{"formula": "Zr2ScS4", "sg": "P2/m, monoclinic", "xc": "DFT (r2SCAN)", "planar-surface α_s [%]": 48, "plasmonic quality factor −ε_1/ε_2 at 633 nm": 0.76, "reflectance at 633 nm [%]": 53, "T_vis (daylight, 10 nm thick film) [%]": 73, "reflectance difference between polarizations at 633 nm [points]": 16, "mean interband contribution to Im ε between 800 and 2500 nm": 10.5}